DFT results

[PET-MAD-S 1.6 (machine-learned potential)] MgZn2O3 (space group P3m1), +1.5% biaxial strain in the (0001) plane, other dimensions held: lowest optical phonon at the zone centre (negative if imaginary) = 85.14 cm⁻¹
[r²SCAN] LiMg₄GaO₆ (space group P3₁12, #151): electronic permittivity by r2SCAN = 3.19